We ran r2SCAN meta-GGA on the (01-12) rhombohedral IrRh3La2 surface [R-3m, rhombohedral] (top layer half a layer of La, then 2 Rh) and found that its work function is 3.3 eV.

We ran r2SCAN meta-GGA on the (11-20) rhombohedral InZnAuBa surface [R3m, rhombohedral] (11.4 Å thick film) and found that its work function is 3.1 eV.

When the (131) surface of HfZr2NiIr2Ga3 [Amm2] (ending in 2 Ir over HfZr) is calculated with r2SCAN meta-GGA, the work function is 4.2 eV.

We ran r2SCAN meta-GGA on the (010) surface of ScHf5N5 [C2/m] and found that its work function is 2.7 eV.